Task: estimate the r²SCAN+rVV10 result for Sn2SrTe3 in Pmc21.
Answer: ⟨q_Bader⟩(Sr) 1.46 e, ⟨q_Bader⟩(Sn) 0.64 e and ⟨q_Bader⟩(Te) -0.91 e

Q: What does phonons alone in r²SCAN, at 300 K give for NbScB4 in P6/mmm?
A: The electron mean free path λ at 300 K (r2SCAN) is 25.3 nm.

Q: What does PBEsol give for PtPdFeMg in Pmmm ((2,2) superlattice)?
A: The density of states within about 0.4 eV of the Fermi energy is 0.673 states/eV per atom, the electron spin polarization in an energy window around EF is -60.71 %, the largest atomic spin magnetic moment is 3.078 Bohr magnetons and the element-resolved orbital moment for the most magnetic element is 0.056 Bohr magnetons.

Q: What does r2SCAN give for Al5Mo3 in Cmmm (in the unit cell of Ta3Al5)?
A: The room-temperature resistivity is 65.9 μΩ·cm.

Task: estimate the r2SCAN result for PaInBa2O6 in Fm-3m.
Answer: electric field gradient Vzz at Ba 0.00 ×10²¹ V/m², electric field gradient Vzz at In 0.00 ×10²¹ V/m², electric field gradient Vzz at Pa 0.00 ×10²¹ V/m², electric field gradient Vzz at O 1.60 ×10²¹ V/m², η of the EFG at O 0.00 and magnitude of the O quadrupole coupling constant 0.991 MHz

Q: What does r2SCAN give for Au9Pt3La in C2/m?
A: The unscreened Drude plasma energy is 4.08 eV, the smallest principal value of unscreened ħω_p is 3.36 eV, the localised surface plasmon Q factor (−ε1/ε2) for 633 nm light is 0.10, the solar absorptivity of the opaque material is 40 %, the daylight transmission at 10 nm thickness is 23 % and the hyperbolic spectral bandwidth Δ(ħω) is 0.00 eV.

Q: What does r2SCAN give for BaPd3P2 in C2/m?
A: The formation energy per atom is -0.79 eV/atom.

Task: estimate the r²SCAN+rVV10 result for Ac2NdNa3Se6 in C2/m.
Answer: splitting of the top two valence bands 0.05 eV

Task: estimate the r²SCAN+rVV10 result for the Ru(0001)/1L-HfS2 contact.
Answer: work of separation without relaxation 1.636 J/m2, vertical separation dz at the interface 2.112 angstrom, work function Φ of the contact 5.073 eV and change in E_vac after adding the 2D layer 0.019 eV

Task: estimate the PBEsol result for Mn3Ge in I4/mmm (remark: not the ground state).
Answer: frequency of the lowest Γ-point optical mode (negative values denote imaginary frequencies) 217.6 cm-1

Q: What does r2SCAN give for Sc5GeS4 in I4/m (remark: metallic, and in good metals electrons carry most of the heat)?
A: The electronic heat conductivity λe at 300 K by the Wiedemann–Franz–Lorenz law is 30 W/(m·K), the Pugh's ratio B/G is 1.56, the longitudinal wave velocity is 6.89 km/s, the transverse elastic wave velocity vt is 4.05 km/s, the average elastic wave velocity vm is 4.49 km/s, the Debye temperature TD is 507 K and the minimum lattice thermal conductivity is 1.2 W/(m·K).

Task: estimate the r²SCAN+rVV10 result for Ba(IO3)F in P21/c.
Answer: ⟨q_Bader⟩(Ba) 1.70 e, ⟨q_Bader⟩(I) 2.68 e, ⟨q_Bader⟩(O) -1.18 e and ⟨q_Bader⟩(F) -0.84 e

Task: estimate the HSE06 result for LuCd4O10B3 in Cm.
Answer: calculated minimum vertical gap between the valence and conduction bands 3.85 eV

Q: What does r2SCAN give for Pt2Ni5Si3 in Cmc21?
A: The ρ × λ (worst axis) is 23.7 ×10⁻¹⁶ Ω m².

Q: What does r2SCAN give for Rh2MnZr3 in Cmmm?
A: The formation energy per atom is -0.55 eV/atom.

Q: What does r²SCAN+rVV10 give for Au2BaSiSe4 in I222 (temperature: 300 K)?
A: The median velocity of phonons carrying heat along the worst-conducting direction is 0.81 km/s and the median lifetime of heat-carrying phonons along the direction of lowest thermal conductivity is 11 ps.

Q: What does r²SCAN with HSE06 band edges give for a silver self-interstitial in Ag2BaS2 in P-3m1 (under the most favorable growth conditions for the defect)?
A: The energy of formation for net charge +1 with the electron chemical potential at the VBM is -0.44 eV, the energy of formation for net charge 0 with the electron chemical potential at the VBM is 1.52 eV and the energy of formation for net charge -1 with the electron chemical potential at the VBM is 3.84 eV.

Q: What does HSE06@PBE give for LaRbO2 in R-3m?
A: The calculated Eg is 4.93 eV.

Q: What does r2SCAN give for Mo3Nb3Si2 in R32?
A: The interband ε2 at 0.5 eV is 63, the interband ε2 at 0.75 eV is 62, the interband ε2 at 1 eV is 66, the interband ε2 at 1.25 eV is 54, the interband ε2 at 1.5 eV is 36 and the interband ε2 at 2 eV is 32.

Q: What does r²SCAN+rVV10 give for a-Ge–As–Sb–Te (15 at.% Ge, 17 at.% As, 5 at.% Sb and 63 at.% Te) (remark: a learned potential made the glass; its conductivities tend to be high)?
A: The Cahill-Watson-Pohl minimum thermal conductivity at T = 300 K is 0.25 W/(m·K), the high-temperature amorphous limit of thermal conductivity (Cahill–Pohl) is 0.25 W/(m·K), the longitudinal wave velocity is 2.27 km/s and the shear wave speed is 1.25 km/s.

Task: estimate the r²SCAN+U and HSE06 result for MnB4O7 in Cmcm.
Answer: high-frequency dielectric constant 3.08, ε_ion 5.16, index of refraction 1.75, Δn 0.033, sub-bandgap reflectance 0.075 and αel 9.17 Å³ per formula unit

Task: estimate the r2SCAN result for TiFe6Al in P4/mmm (remark: elastically unstable).
Answer: C11 168 GPa, C12 212 GPa, C13 112 GPa, C33 254 GPa, C44 61.8 GPa and C66 166 GPa

Task: estimate the r2SCAN result for Ir2Zn6Ga in C2/m.
Answer: Drude plasma energy ħΩ_p 5.54 eV, RMS Fermi velocity 7.32 ×10⁵ m/s, ρ0λ product 12.2 ×10⁻¹⁶ Ω m², lowest Drude plasma frequency 4.69 eV, maximum plasma frequency 6.83 eV and product of resistivity and electron mean free path along the most favourable axis 8.83 ×10⁻¹⁶ Ω m²

Task: estimate the r²SCAN+rVV10 result for ScTlP2S7 in C2.
Answer: mean atomic volume 24.0 Å^3/atom

Task: estimate the r²SCAN+rVV10 with HSE06 band edges result for a substitutional samarium impurity at the cadmium site in ZnCd2Te2Se in Cmc21 (under the most favorable growth conditions for the defect).
Answer: formation energy ΔEf with the Fermi level at the center of the bandgap 1.10 eV

Q: What does r²SCAN+U give for Fe4NiZnO8 in R3m (temperature: 300 K)?
A: The phonon frequency at which cumulative κ_lat reaches 50% of the total is 70 cm-1 and the phonon frequency at which cumulative κ_lat reaches 90% of the total is 244 cm-1.

Task: estimate the r²SCAN with HSE06 band edges result for Se on As's site in Ba3(BO3)As in P63/mmc (remark: further charges may be stable).
Answer: (+1/0) level relative to the valence band maximum 2.23 eV and donor ionization energy (+1/0) 0.06 eV

Task: estimate the PBEsol result for K2RbCsOI2 in I4mm.
Answer: frequency of the lowest Γ-point optical mode (negative values denote imaginary frequencies) 33.78 cm-1, orientationally averaged electronic relative permittivity εr,∞ 3.115 and mean long-wavelength refractive index 1.765

Q: What does r2SCAN give for CsP4N7 in Pnma?
A: The phonon cut-off frequency ν_max is 1373 cm-1, the maximum ωLO(Γ) is 1373 cm-1, the arithmetic mean of the phonon frequencies is 584 cm-1, the θD (from mean phonon frequency) is 1120 K, the widest phononic band gap is 184 cm-1 and the zero-point energy is 108.6 meV atom⁻¹.

Q: What does r²SCAN+U give for K2NiCO7P in P21/m?
A: The conduction-band density-of-states effective mass is 18 m_e, the Nc at 300 K is 1.9e+21 per cm³, the energy separation to the next conduction band of the same spin is 0.02 eV, the effective mass of a hole (m*h) is 14 m_e, the hole density-of-states effective mass is 11 m_e and the valence-band effective DOS at 300 K is 8.6e+20 per cm³.

Q: What does r2SCAN give for germanium dioxide in Ama2 (temperature: 300 K)?
A: The thermal-conductivity-weighted median phonon group velocity is 2.5 km/s.

Task: estimate the r2SCAN result for Pt2Pd3Rh2 in C2/m.
Answer: Drude plasma energy ħΩ_p 5.24 eV, RMS Fermi velocity 3.89 ×10⁵ m/s, ρ0λ product 8.58 ×10⁻¹⁶ Ω m², lowest Drude plasma frequency 4.82 eV, maximum plasma frequency 5.56 eV and product of resistivity and electron mean free path along the most favourable axis 7.55 ×10⁻¹⁶ Ω m²